hybrid DFT (HSE06) run on Al2Fe2La2C in C2/m, biaxial ε∥ = -0.8%, (001) plane finished: lowest optical phonon at the zone centre (negative if imaginary) = 114.5 cm⁻¹